Computed values

When C₅H₇NO₅S in #14 is calculated with r2SCAN+rVV10 shifted to the HSE06 gap, the index of refraction at 24° to the a-axis for a wavelength of 589 nm is 1.59, the refractive index n along [010] at λ = 589 nm is 1.65 and the n(589 nm) at 30° from c is 1.66.